Calculated properties

formula, symmetry, case, functional, adsorption energy of whole CH4 in r2SCAN [eV]
La3PdCu3, Cmcm, (010) surface plane, r²SCAN, -0.13